When hexagonal V$_{3}$Se$_{2}$Te$_{4}$ [P$\bar{6}$m2, no. 187] is calculated with PBEsol+DMFT, the largest lasting moment of a d shell in the paramagnet is 0.791 μB, the largest instantaneous moment of a d shell is 1.991 μB and the mass enhancement of the quasiparticles is 1.785. When Ni substituting for Pd in PdTe2 [P-3m1] (1 in 9) is calculated with PBEsol+DMFT, the largest lasting moment of a d shell in the paramagnet is 0.091 μB and the largest instantaneous moment of a d shell is 1.019 μB. When Ti2Au [I4/mmm] is calculated with PBEsol+DMFT, the largest lasting moment of a d shell in the paramagnet is 0.080 μB, the largest instantaneous moment of a d shell is 1.660 μB and the mass enhancement of the quasiparticles is 1.162. We ran PBEsol+DMFT on Si$_{\mathrm{C}}$ in hexagonal W$_{2}$Cr$_{2}$CN$_{3}$ [P$\bar{6}$m2, no. 187] (substitution level 1/4) and found that its largest lasting moment of a d shell in the paramagnet is 0.406 μB and its largest instantaneous moment of a d shell is 1.998 μB. When CrFe2Rh [I-4m2] is calculated with PBEsol+DMFT, the largest lasting moment of a d shell in the paramagnet is 1.174 μB, the largest instantaneous moment of a d shell is 2.240 μB and the mass enhancement of the quasiparticles is 2.298. When orthorhombic VOBr [Pmmn, no. 59] is calculated with PBEsol+DMFT, the largest lasting moment of a d shell in the paramagnet is 1.978 μB and the largest instantaneous moment of a d shell is 2.185 μB. We ran PBEsol+DMFT on tetragonal Pt$_{4}$Ni$_{4}$Ga [I4/mmm, no. 139] and found that its largest lasting moment of a d shell in the paramagnet is 0.298 μB, its largest instantaneous moment of a d shell is 1.048 μB and its mass enhancement of the quasiparticles is 1.757. We ran PBEsol+DMFT on RuCuAl [F-43m] and found that its largest lasting moment of a d shell in the paramagnet is 0.191 μB and its largest instantaneous moment of a d shell is 1.488 μB. We ran PBEsol+DMFT on IrCoZnGa [F-43m] and found that its largest lasting moment of a d shell in the paramagnet is 0.232 μB, its largest instantaneous moment of a d shell is 1.398 μB and its mass enhancement of the quasiparticles is 1.425. We ran PBEsol+DMFT on Sr2Mo2NO5 [P4/mmm] and found that its largest lasting moment of a d shell in the paramagnet is 0.214 μB, its largest instantaneous moment of a d shell is 1.671 μB and its mass enhancement of the quasiparticles is 1.259. We ran PBEsol+DMFT on FeNi2Te4 [C2/m] (+1% biaxial strain in the (100) plane, other dimensions held) and found that its largest lasting moment of a d shell in the paramagnet is 0.651 μB, its largest instantaneous moment of a d shell is 1.791 μB and its mass enhancement of the quasiparticles is 1.485. We ran PBEsol+DMFT on Fe6InSb [P4/mmm] and found that its largest lasting moment of a d shell in the paramagnet is 1.926 μB and its largest instantaneous moment of a d shell is 2.387 μB. We ran PBEsol+DMFT on Bi$_{\mathrm{Mn}}$ in NaCl-type MnN (substitution level 1/16) (remark: not the ground state) and found that its largest lasting moment of a d shell in the paramagnet is 3.926 μB and its largest instantaneous moment of a d shell is 4.074 μB. When triclinic MnGa$_{2}$S$_{2}$Se$_{2}$ [P1, no. 1] is calculated with PBEsol+DMFT, the largest lasting moment of a d shell in the paramagnet is 4.798 μB and the largest instantaneous moment of a d shell is 4.819 μB. We ran PBEsol+DMFT on TiTa3Si2 [Fmm2] (+1% biaxial strain in the (001) plane) and found that its largest lasting moment of a d shell in the paramagnet is 0.115 μB, its largest instantaneous moment of a d shell is 1.609 μB and its mass enhancement of the quasiparticles is 1.046. When V$_{\mathrm{Pt}}^{×}$ (site 1 of 4) in tetragonal Nb$_{2}$Pt$_{9}$Al [P4/mmm, no. 123] (supercell size: 24 atoms) is calculated with PBEsol+DMFT, the largest lasting moment of a d shell in the paramagnet is 0.164 μB and the largest instantaneous moment of a d shell is 1.704 μB.